DFT results

Compound; Symmetry; Method; Remark; Result
tetragonal ZnIr₂Zr; P4/mmm, #123; HSEsol; -; "volume of the unit cell 60.28 Å³; number of atoms in the cell 4"
hexagonal indium bismuthide; P6₃mc, #186; PBEsol; -; volume of the unit cell (4 atoms) 150.3 Å³
hexagonal Ni₃NaB; P6/mmm, #191; PBE; -; volume of the unit cell (Z = 2) 116.4 Å³
monoclinic Cu₂SnSeS₂; C2/m, #12; r2SCAN; doubtful: it relaxed to a cell whose proportions differ from the given one's by over 8%; "volume of the unit cell 520.0 Å³; number of atoms in the cell 24"
Pb2HfTiO6; P4/mmm; PBE; -; "volume of the unit cell 133.6 Å³; number of atoms in the cell 10"
monoclinic Hg₂Mg₂SeTe₃; Pm, #6; PBEsol; -; volume of the unit cell (8 atoms) 257.9 Å³
L12 Au₃Pd; -; HSE06; -; volume of the unit cell (4 atoms) 67.48 Å³
rhombohedral HfSiC₂; R3m, #160; PET-OMAD-S (machine-learned potential); -; "volume of the unit cell (hexagonal axes, 12 atoms) 156.4 Å³; volume per atom 13.04 Å³"
orthorhombic VCu₂TlS₄; Ama2, #40; r²SCAN+rVV10; -; "volume of the unit cell (32 atoms) 681.0 Å³; volume per atom 21.28 Å³"
orthorhombic HfPbF₆; Cmme, #67; r2SCAN; -; "volume of the unit cell 446.4 Å³; number of formula units Z 4"
3C-silver; -; r2SCAN; -; volume of the unit cell (4 atoms) 69.17 Å³
zinc-blende AlP; F-43m; PBEsol; -; "volume of the unit cell 163.7 Å³; number of formula units Z 4; volume per atom 20.46 Å³"
tetragonal NiZrTi₂; P4/mmm, #123; r2SCAN; -; "volume of the unit cell 66.19 Å³; number of formula units Z 1"
trigonal PtMgTeO₆; P-31c, #163; r2SCAN; -; "volume of the unit cell 203.9 Å³; number of formula units Z 2"
cubic Mn₃Cu₄YO₁₂; Im-3, #204; r2SCAN; -; volume of the unit cell (Z = 2) 388.0 Å³
B2 HfRu; -; SCAN; -; "volume of the unit cell 32.75 Å³; number of atoms in the cell 2"